Crystal  Space group  Method  Result
Ag3VSe2S2  Cmm2  r2SCAN+rVV10  EFG tensor eigenvalue Vzz for S -1.53 ×10²¹ V/m²; (Vxx − Vyy)/Vzz at the S site 0.04; magnitude of the S quadrupole coupling constant 2.57 MHz; S NQR frequency ν_NQR (highest line) 1.29 MHz
Rb3Cu2InF9  C2/m  r2SCAN+U  EFG tensor eigenvalue Vzz for Cu 13.5 ×10²¹ V/m²; (Vxx − Vyy)/Vzz at the Cu site 0.01; magnitude of the Cu quadrupole coupling constant 71.6 MHz; Cu NQR frequency ν_NQR (highest line) 35.8 MHz; EFG tensor eigenvalue Vzz for In 2.80 ×10²¹ V/m²; (Vxx − Vyy)/Vzz at the In site 0.21
Zn2(BO3)Br  R-3c  r²SCAN  EFG tensor eigenvalue Vzz for Br 37.3 ×10²¹ V/m²; (Vxx − Vyy)/Vzz at the Br site 0.00; magnitude of the Br quadrupole coupling constant 279 MHz; Br NQR frequency ν_NQR (highest line) 139 MHz
Ag8YZn4  No. 139  r²SCAN  EFG tensor eigenvalue Vzz for Y 0.77 ×10²¹ V/m²; (Vxx − Vyy)/Vzz at the Y site 0.00; EFG tensor eigenvalue Vzz for Zn -1.84 ×10²¹ V/m²; (Vxx − Vyy)/Vzz at the Zn site 0.26; magnitude of the Zn quadrupole coupling constant 5.42 MHz; Zn NQR frequency ν_NQR (highest line) 1.61 MHz
PdRuSi2Y  No. 119  r²SCAN  EFG tensor eigenvalue Vzz for Y -2.98 ×10²¹ V/m²; (Vxx − Vyy)/Vzz at the Y site 0.00; EFG tensor eigenvalue Vzz for Ru -3.55 ×10²¹ V/m²; (Vxx − Vyy)/Vzz at the Ru site 0.00; magnitude of the Ru quadrupole coupling constant 39.5 MHz; Ru NQR frequency ν_NQR (highest line) 11.8 MHz
BaPd2SnBi  P21/m  r2SCAN+rVV10  EFG tensor eigenvalue Vzz for Ba 1.86 ×10²¹ V/m²; (Vxx − Vyy)/Vzz at the Ba site 0.81; magnitude of the Ba quadrupole coupling constant 10.6 MHz; Ba NQR frequency ν_NQR (highest line) 5.85 MHz; EFG tensor eigenvalue Vzz for Sn -9.46 ×10²¹ V/m²; (Vxx − Vyy)/Vzz at the Sn site 0.34
CaSnIrO6  P-31c  r²SCAN  EFG tensor eigenvalue Vzz for Ca -0.43 ×10²¹ V/m²; (Vxx − Vyy)/Vzz at the Ca site 0.26; magnitude of the Ca quadrupole coupling constant 0.426 MHz; Ca NQR frequency ν_NQR (highest line) 0.091 MHz; EFG tensor eigenvalue Vzz for Sn 6.93 ×10²¹ V/m²; (Vxx − Vyy)/Vzz at the Sn site 0.03
BiCl6CsSn  No. 149  r2SCAN+rVV10  EFG tensor eigenvalue Vzz for Cs -0.94 ×10²¹ V/m²; (Vxx − Vyy)/Vzz at the Cs site 0.00; magnitude of the Cs quadrupole coupling constant 0.078 MHz; Cs NQR frequency ν_NQR (highest line) 0.017 MHz; EFG tensor eigenvalue Vzz for Bi -0.053 ×10²¹ V/m²; (Vxx − Vyy)/Vzz at the Bi site 0.00
La6C3F2  C2/m  r²SCAN  EFG tensor eigenvalue Vzz for F -0.05 ×10²¹ V/m²; (Vxx − Vyy)/Vzz at the F site 0.06
GdInRh2  No. 123  r²SCAN  EFG tensor eigenvalue Vzz for Gd 6.39 ×10²¹ V/m²; (Vxx − Vyy)/Vzz at the Gd site 0.00; magnitude of the Gd quadrupole coupling constant 196 MHz; Gd NQR frequency ν_NQR (highest line) 98.1 MHz; EFG tensor eigenvalue Vzz for Rh -5.69 ×10²¹ V/m²; (Vxx − Vyy)/Vzz at the Rh site 0.30
GaS8Ti5  No. 8  r²SCAN  EFG tensor eigenvalue Vzz for Ga 1.65 ×10²¹ V/m²; (Vxx − Vyy)/Vzz at the Ga site 0.05; magnitude of the Ga quadrupole coupling constant 6.83 MHz; Ga NQR frequency ν_NQR (highest line) 3.42 MHz
Ru2ScSi  No. 123  r²SCAN  EFG tensor eigenvalue Vzz for Sc 0.66 ×10²¹ V/m²; (Vxx − Vyy)/Vzz at the Sc site 0.00; magnitude of the Sc quadrupole coupling constant 3.50 MHz; Sc NQR frequency ν_NQR (highest line) 0.750 MHz; EFG tensor eigenvalue Vzz for Ru -4.88 ×10²¹ V/m²; (Vxx − Vyy)/Vzz at the Ru site 0.11
ClCsHI  No. 6  r2SCAN+rVV10  EFG tensor eigenvalue Vzz for Cs 4.26 ×10²¹ V/m²; (Vxx − Vyy)/Vzz at the Cs site 0.52; magnitude of the Cs quadrupole coupling constant 0.354 MHz; Cs NQR frequency ν_NQR (highest line) 0.074 MHz; EFG tensor eigenvalue Vzz for H 1.12 ×10²¹ V/m²; (Vxx − Vyy)/Vzz at the H site 0.02
MnO3Y  No. 14  r2SCAN+U  EFG tensor eigenvalue Vzz for Y -6.26 ×10²¹ V/m²; (Vxx − Vyy)/Vzz at the Y site 0.57; EFG tensor eigenvalue Vzz for Mn -1.80 ×10²¹ V/m²; (Vxx − Vyy)/Vzz at the Mn site 0.65; magnitude of the Mn quadrupole coupling constant 14.4 MHz; Mn NQR frequency ν_NQR (highest line) 4.02 MHz
Li3NiO8P2  No. 12  r2SCAN+U  EFG tensor eigenvalue Vzz for Ni -0.98 ×10²¹ V/m²; (Vxx − Vyy)/Vzz at the Ni site 0.96; magnitude of the Ni quadrupole coupling constant 3.84 MHz; Ni NQR frequency ν_NQR (highest line) 2.19 MHz; EFG tensor eigenvalue Vzz for P -1.53 ×10²¹ V/m²; (Vxx − Vyy)/Vzz at the P site 0.10
Ti3Al  Pm-3n  r²SCAN  EFG tensor eigenvalue Vzz for Ti 4.47 ×10²¹ V/m²; (Vxx − Vyy)/Vzz at the Ti site 0.04; magnitude of the Ti quadrupole coupling constant 26.7 MHz; Ti NQR frequency ν_NQR (highest line) 5.72 MHz; EFG tensor eigenvalue Vzz for Al 0.02 ×10²¹ V/m²
MgO6RhSr2  No. 87  r²SCAN  EFG tensor eigenvalue Vzz for Sr -2.76 ×10²¹ V/m²; (Vxx − Vyy)/Vzz at the Sr site 0.00; magnitude of the Sr quadrupole coupling constant 20.3 MHz; Sr NQR frequency ν_NQR (highest line) 3.39 MHz; EFG tensor eigenvalue Vzz for Mg 0.161 ×10²¹ V/m²; (Vxx − Vyy)/Vzz at the Mg site 0.01
CeGe2Ni  No. 63  r²SCAN  EFG tensor eigenvalue Vzz for Ni -1.24 ×10²¹ V/m²; (Vxx − Vyy)/Vzz at the Ni site 0.92; magnitude of the Ni quadrupole coupling constant 4.85 MHz; Ni NQR frequency ν_NQR (highest line) 2.75 MHz
NaCuCrSe3  P21/m  r²SCAN  EFG tensor eigenvalue Vzz for Na 0.29 ×10²¹ V/m²; (Vxx − Vyy)/Vzz at the Na site 0.38; magnitude of the Na quadrupole coupling constant 0.730 MHz; Na NQR frequency ν_NQR (highest line) 0.374 MHz; EFG tensor eigenvalue Vzz for Cu 3.45 ×10²¹ V/m²; (Vxx − Vyy)/Vzz at the Cu site 0.76
AgAl2GaLi4  No. 115  r²SCAN  EFG tensor eigenvalue Vzz for Al -0.14 ×10²¹ V/m²; (Vxx − Vyy)/Vzz at the Al site 0.87; magnitude of the Al quadrupole coupling constant 0.484 MHz; Al NQR frequency ν_NQR (highest line) 0.131 MHz
CoO5PoSr  No. 15  r2SCAN+U  EFG tensor eigenvalue Vzz for Sr 13.0 ×10²¹ V/m²; (Vxx − Vyy)/Vzz at the Sr site 0.03; magnitude of the Sr quadrupole coupling constant 96.0 MHz; Sr NQR frequency ν_NQR (highest line) 16.0 MHz; EFG tensor eigenvalue Vzz for Co 4.58 ×10²¹ V/m²; (Vxx − Vyy)/Vzz at the Co site 0.21
CoF6RbSb  No. 143  r2SCAN+U  EFG tensor eigenvalue Vzz for Rb -3.11 ×10²¹ V/m²; (Vxx − Vyy)/Vzz at the Rb site 0.00; magnitude of the Rb quadrupole coupling constant 10.0 MHz; Rb NQR frequency ν_NQR (highest line) 5.01 MHz; EFG tensor eigenvalue Vzz for Co 9.18 ×10²¹ V/m²; (Vxx − Vyy)/Vzz at the Co site 0.00
GdRbS4Si  No. 62  r2SCAN+rVV10  EFG tensor eigenvalue Vzz for Rb 3.08 ×10²¹ V/m²; (Vxx − Vyy)/Vzz at the Rb site 0.09; magnitude of the Rb quadrupole coupling constant 9.94 MHz; Rb NQR frequency ν_NQR (highest line) 4.98 MHz; EFG tensor eigenvalue Vzz for Gd 12.6 ×10²¹ V/m²; (Vxx − Vyy)/Vzz at the Gd site 0.89
B2InY2  No. 65  r²SCAN  EFG tensor eigenvalue Vzz for B -1.17 ×10²¹ V/m²; (Vxx − Vyy)/Vzz at the B site 0.33; magnitude of the B quadrupole coupling constant 1.15 MHz; B NQR frequency ν_NQR (highest line) 0.584 MHz
MgNiO6Pu  No. 15  r2SCAN+U  EFG tensor eigenvalue Vzz for Mg 0.80 ×10²¹ V/m²; (Vxx − Vyy)/Vzz at the Mg site 0.27; magnitude of the Mg quadrupole coupling constant 3.83 MHz; Mg NQR frequency ν_NQR (highest line) 1.13 MHz; EFG tensor eigenvalue Vzz for Ni -4.75 ×10²¹ V/m²; (Vxx − Vyy)/Vzz at the Ni site 0.06
KMnRhCl6  P312  r2SCAN+U+rVV10  EFG tensor eigenvalue Vzz for K -1.40 ×10²¹ V/m²; (Vxx − Vyy)/Vzz at the K site 0.00; magnitude of the K quadrupole coupling constant 2.05 MHz; K NQR frequency ν_NQR (highest line) 1.02 MHz; EFG tensor eigenvalue Vzz for Mn 1.16 ×10²¹ V/m²; (Vxx − Vyy)/Vzz at the Mn site 0.00
Br4CaPb  No. 12  r2SCAN+rVV10  EFG tensor eigenvalue Vzz for Ca 0.73 ×10²¹ V/m²; (Vxx − Vyy)/Vzz at the Ca site 0.11; magnitude of the Ca quadrupole coupling constant 0.723 MHz; Ca NQR frequency ν_NQR (highest line) 0.155 MHz; EFG tensor eigenvalue Vzz for Pb 6.68 ×10²¹ V/m²; (Vxx − Vyy)/Vzz at the Pb site 0.27
Ir2Mg3P2  No. 63  r²SCAN  EFG tensor eigenvalue Vzz for P 5.37 ×10²¹ V/m²; (Vxx − Vyy)/Vzz at the P site 0.04
IrO6SrTe  No. 149  r²SCAN  EFG tensor eigenvalue Vzz for Sr -5.25 ×10²¹ V/m²; (Vxx − Vyy)/Vzz at the Sr site 0.20; magnitude of the Sr quadrupole coupling constant 38.7 MHz; Sr NQR frequency ν_NQR (highest line) 6.43 MHz; EFG tensor eigenvalue Vzz for Te 9.82 ×10²¹ V/m²; (Vxx − Vyy)/Vzz at the Te site 0.08
AgGa2Zn  No. 53  r²SCAN  EFG tensor eigenvalue Vzz for Ga 6.44 ×10²¹ V/m²; (Vxx − Vyy)/Vzz at the Ga site 0.35; magnitude of the Ga quadrupole coupling constant 26.6 MHz; Ga NQR frequency ν_NQR (highest line) 13.6 MHz
B3GeRh6  No. 11  r²SCAN  EFG tensor eigenvalue Vzz for Ge 5.16 ×10²¹ V/m²; (Vxx − Vyy)/Vzz at the Ge site 0.78; magnitude of the Ge quadrupole coupling constant 24.4 MHz; Ge NQR frequency ν_NQR (highest line) 3.86 MHz
B6Fe4O12S  No. 8  r2SCAN+U  EFG tensor eigenvalue Vzz for S -0.63 ×10²¹ V/m²; (Vxx − Vyy)/Vzz at the S site 0.85; magnitude of the S quadrupole coupling constant 1.06 MHz; S NQR frequency ν_NQR (highest line) 0.594 MHz